Computed values

| Compound | Space group | Method | Cell volume V (Z = 1) [Å³] | Volume per atom [Å³] |
|---|---|---|---|---|
| GaPt2Sn | P-6m2, No. 187 | r2SCAN meta-GGA | 74.84 | 18.71 |